Q: What does DFT (PBE) give for AgScZrSe$_4$ (Imma, no. 74)?
A: The total spin moment per formula unit is 0.00 μB.

Q: What does DFT (r2SCAN) give for Fr$_3$Pt$_2$O$_4$ (Cmcm, no. 63)?
A: The magnetic moment per formula unit is 0.00 μB.

Task: estimate the revTPSS result for NbWCo4 (F-43m).
Answer: net magnetic moment 5.24 μB/formula unit

Task: estimate the DFT (r2SCAN) result for Na$_2$La(CO$_3$)(PO$_4$) (P2$_1$/m, no. 11).
Answer: magnetic moment 0.00 μB/formula unit

Task: estimate the DFT (r2SCAN) result for Cr$_4$BeGaSi$_2$ (I4/mcm, no. 140).
Answer: total magnetic moment per formula unit 0.00 Bohr magnetons

Task: estimate the MS0 result for Ru$_3$Mo$_3$N$_4$ (P4mm, no. 99) (remark: another spin order may be lower).
Answer: total spin moment 1.71 μB per formula unit

Q: What does DFT (PBE) give for SnF$_3$ (R$\bar{3}$, no. 148)?
A: The net magnetic moment is 0.00 μB per formula unit.

Task: estimate the DFT (r2SCAN) result for ScFe$_2$Ga (I4/mmm, no. 139).
Answer: magnetic moment 0.00 μB per formula unit

Q: What does r2SCAN+rVV10 give for NaRuO$_3$ (Pnma, no. 62)?
A: The net moment is 0.00 μB/formula unit.

Task: estimate the rev-vdW-DF2 result for K3H2(OH) (Cm).
Answer: magnetic moment 0.00 μB/formula unit

Task: estimate the MVS result for CoNiZnSi (F$\bar{4}$3m, no. 216) (remark: doubtful; another spin order may be lower).
Answer: total magnetic moment per formula unit 1.17 Bohr magnetons

Task: estimate the hybrid DFT (HSE06) result for BaBiMgOsO$_6$ (R3, no. 146).
Answer: total magnetic moment 0.00 μB/formula unit